DFT results

Crystal, Symmetry, Method, Result
Ga5Ag2, "R-3m, #166", r2SCAN, "unit cell volume (hexagonal axes, 21 atoms) 375.3 Å³; volume per atom 17.87 Å³"
Al2Zn6Mg3Li, "R3m, #160", MACE-MPA-0 (machine-learned potential), unit cell volume (hexagonal axes) 607.2 Å³; number of atoms in the cell 36
chalcopyrite AgAlSe2, I-42d, PET-OMAD-S (machine-learned potential), unit cell volume 385.2 Å³; number of atoms in the cell 16
Ni6MnFe5, Cm, r2SCAN, volume of the conventional unit cell (24 atoms) 274.1 Å³
Pt3Zn2O8, "P4332, #212", r2SCAN, conventional cell volume (52 atoms) 610.0 Å³
InZnY2, "P4/mmm, #123", r2SCAN, unit cell volume (4 atoms) 98.00 Å³; volume per atom 24.50 Å³
SnGeSSe, "P2/m, #10", AM05, conventional cell volume (8 atoms) 186.8 Å³
C15 Al2Tb, -, r2SCAN, volume of the unit cell (Z = 8) 484.3 Å³; volume per atom 20.18 Å³
GaInAg2O4, "P-6m2, #187", PBE, volume of the unit cell (16 atoms) 222.2 Å³; volume per atom 13.89 Å³
ScYO2S, "P4mm, #99", r2SCAN, cell volume 85.10 Å³; number of formula units Z 1
Ga2Ni3Sb4, "P21/m, #11", r2SCAN+rVV10, unit-cell volume (72 atoms) 1340 Å³
Pd2CoRb2S4, "C2/m, #12", HSE06, unit cell volume (Z = 2) 447.7 Å³